{"formula": "K₃Y₂SbTe₆", "sg": "No. 12", "xc": "r²SCAN+rVV10", "average Bader charge of K [e]": 0.79, "average Bader charge of Y [e]": 1.88, "average Bader charge of Sb [e]": 0.77, "average Bader charge of Te [e]": -1.15}
{"formula": "Sc₄InB₂S", "sg": "No. 187", "xc": "PET-MAD-S 1.6 (machine-learned potential)", "min. optical phonon freq. at Γ (imag. as negative) [cm^-1]": 45.65}